## Na2Ga2S3Se [C2]
DFT-LDA results
unit cell volume: 357.4 Å³
number of formula units Z: 2
volume per atom: 22.34 Å³

## Ti2MoPd [P4/mmm]
GGA-PBEsol results
cell volume: 60.98 Å³
number of formula units Z: 1